Simulation summary

rhombohedral Ta3N2 [R-3c] / HSE06 / conventional cell volume (hexagonal axes) 365.2 Å³ / number of atoms in the cell 30